Calculated properties

We ran r2SCAN+U on Sr3VSi2O8 (space group No. 164) and found that its Curie–Weiss temperature is -19 K. When CaNiPdO4 (space group No. 74) is calculated with r2SCAN+U, the Curie–Weiss temperature is 5.8 K. We ran r2SCAN+rVV10 on KMnPaSe4 (space group P21/m) (remark: Some of its fitted couplings may be false, so none of these values can be relied on) and found that its Curie–Weiss temperature is -1.4 K. When NaGdHgF6 (space group No. 143) is calculated with r2SCAN meta-GGA, the Curie–Weiss temperature is -1.1 K. We ran r2SCAN meta-GGA on VRu3 (space group No. 194) and found that its Curie–Weiss temperature is 168 K. When Gd4Zr3O12 (space group No. 1) is calculated with r2SCAN meta-GGA, the Curie–Weiss temperature is -13 K. When SrReF6 (space group No. 225) is calculated with r2SCAN meta-GGA, the Curie–Weiss temperature is -8.3 K. We ran r2SCAN+U on CuIrTaO6 (space group No. 7) and found that its Curie–Weiss temperature is -55 K. When C18H18Cu3N18Na2O6 (space group No. 2) is calculated with r2SCAN+rVV10, the Curie–Weiss temperature is 27 K. When Cs2Gd4Cu4S9 (space group No. 12) is calculated with r2SCAN meta-GGA, the Curie–Weiss temperature is -16 K. When CuC6O6S2F4·6H2O (space group No. 2) is calculated with r2SCAN+rVV10, the Curie–Weiss temperature is 0.094 K. We ran r2SCAN+U on EuRh2P2 (space group No. 139) and found that its Curie–Weiss temperature is -35 K.